rhombohedral In2B2Al3As7 (R3m) by PET-OMat-S (machine-learned potential) => cell volume (hexagonal axes) 942.0 Å³, number of atoms in the cell 42
tetragonal YHfCu4 (P4/mmm) by GGA-PBEsol => volume of the unit cell 94.34 Å³, number of formula units Z 1